First-principles data

crystal & symmetry & theory & conventional cell volume (hexagonal axes) [Å³] & number of formula units Z & volume per atom [Å³] \\
\hline
KLaS2 & R-3m & MACE-MPA-0 (machine-learned potential) & 354.4 & 3 & 29.54 \\